First-principles data

[hybrid DFT (HSE06)] lead magnesium selenide (PbMgSe2) in Pmmn, applied [010]–[100] shear of +1.5%: theoretical smallest direct gap = 1.957 eV
[hybrid DFT (HSE06)] AlCdSbSe in R3m: volume = 29.0 Å³/atom
[r²SCAN with spin–orbit coupling] strontium tantalum oxide (SrTa4O11) in P6_322, p-type carriers: Seebeck coefficient at 600 K (doping 1e+18 per cm³) = 746 μV/K, Seebeck coefficient at 600 K (doping 1e+19 per cm³) = 548 μV/K, Seebeck coefficient at 600 K (doping 1e+20 per cm³) = 355 μV/K, Seebeck coefficient at 600 K (doping 1e+21 per cm³) = 186 μV/K
[DFT (r2SCAN)] scandium niobium oxide (Sc3NbO) in Pm-3m, (310) facet: work function = 3.16 eV
[hybrid DFT (HSE06)] IMg2NaO6 in Pnnm: theoretical least direct gap = 4.47 eV, theoretical band gap with spin-orbit coupling = 4.48 eV, theoretical least direct gap with spin-orbit coupling = 4.48 eV
[r²SCAN with HSE06 band edges] I3NdO9 in P2_1/c, neodymium-site europium (Eu_Nd): zero phonon line (hole capture at charge -1) = 3.21 eV, relaxation energy (hole capture at charge -1) = 0.48 eV, mean phonon energy (hole capture at charge -1) = 55 meV, lower bound on the Huang Rhys factor (hole capture at charge -1) = 8.7, classical barrier to nonradiative capture (hole capture at charge -1) = 3.85 eV, emission peak if radiative (hole capture at charge -1) = 2.73 eV
[DFT (r2SCAN)] Nb3Cr3N in Fd-3m, dilute As solute (remark: it replaces Cr): heat of solution at saturation = 0.35 eV, change of volume = 0.6 Å³ per solute atom
[DFT (r2SCAN)] B6BrCs3H12S4 in P6_3mc, T = 300 K: frequency below which heat is carried in 100 nm grains (50%) = 27 cm-1, frequency below which heat is carried in 100 nm grains (90%) = 65 cm-1